First-principles data

MS2 predicts that TiTaAlN (space group P6̄m2) has a unit cell volume of 106.9 Å³ and a number of atoms in the cell of 8.
MS-PBEl predicts that K₂TlAsBr₆ (space group R3) has a cell volume (hexagonal axes) of 1163 Å³, a number of atoms in the cell of 30 and a volume per atom of 38.77 Å³.
optB86b-vdW predicts that tetragonal WO₃ (space group P4/nmm) has a unit cell volume (8 atoms) of 112.9 Å³.
LAK gives ordered Cd₀.₅Hg₀.₅S (space group P3m1) a unit cell volume of 108.6 Å³, a number of atoms in the cell of 4 and a volume per atom of 27.16 Å³.
MACE-MPA-0 (machine-learned potential) gives RuCo₆Rh₂ (space group Immm) a conventional cell volume (18 atoms) of 220.0 Å³.
PBEsol predicts that Mn₄TaNbO₉ (space group P3c1) has a volume of the unit cell (Z = 2) of 343.1 Å³ and a volume per atom of 11.44 Å³.
PET-OMat-S (machine-learned potential) gives NaErSe₂ (space group R3̄m) a conventional cell volume (hexagonal axes) of 307.2 Å³, a number of atoms in the cell of 12 and a volume per atom of 25.60 Å³.
HSE06 gives Na2GeTeO6 (space group R3) a volume of the conventional unit cell (hexagonal axes) of 361.5 Å³ and a number of formula units Z of 3.
r2SCAN gives Pt₂ZnAl (space group P4/mmm) a unit cell volume of 57.04 Å³ and a number of formula units Z of 1.
GFN1-xTB (tight binding) predicts that In₂Ga₂N₃As (space group Pmm2) has a volume of the conventional unit cell of 135.5 Å³ and a number of formula units Z of 1.
r2SCAN gives Ti₆PdCu (space group Pm3̄) a volume of the unit cell (Z = 1) of 126.1 Å³.
r2SCAN gives CrMn₃P₄ (space group Pm) a conventional cell volume (Z = 1) of 109.0 Å³.
HSE06 gives LuPaO₄ (space group P4/mmm) a conventional cell volume of 74.76 Å³, a number of formula units Z of 1 and a volume per atom of 12.46 Å³.
PET-OMat-S (machine-learned potential) gives TlKS (space group Pnma) a unit cell volume of 387.1 Å³, a number of atoms in the cell of 12 and a volume per atom of 32.26 Å³.
r2SCAN predicts that LiAlGe₂P₄ (space group Pc) has a cell volume V (16 atoms) of 325.1 Å³.
PET-OMat-S (machine-learned potential) gives RePd₅Pb (space group P4/mmm) a volume of the unit cell (Z = 1) of 123.7 Å³.
LDA predicts that ordered Mg₀.₅Cd₀.₅SiP₂ (space group I4̄) has a unit-cell volume of 325.5 Å³ and a number of atoms in the cell of 16.
PBEsol+D3(BJ) gives Li₂S (space group Fm3̄m) a cell volume of 175.4 Å³ and a number of atoms in the cell of 12.
PBE+D3(BJ) gives NbBiCl (space group P3m1) a unit-cell volume (Z = 1) of 67.89 Å³.
PET-OMAD-S (machine-learned potential) predicts that InAl2AsBi2 (space group Cm) has a unit cell volume of 363.4 Å³ and a number of atoms in the cell of 12.
vdW-DF-C09 gives RhIr₂Al₃ (space group P4/mmm) a unit-cell volume (6 atoms) of 80.95 Å³.
AM05 gives ordered Ba₀.₇₅Sr₀.₂₅O (space group Amm2) a unit cell volume of 412.9 Å³ and a number of atoms in the cell of 16.
r2SCAN predicts that GdNb₂Mo₂H₅ (space group I4/mmm) has a unit cell volume of 216.6 Å³ and a number of formula units Z of 2.
r2SCAN+rVV10 predicts that CaPdSb (space group Pnma) has a volume of the unit cell (Z = 4) of 267.8 Å³ and a volume per atom of 22.32 Å³.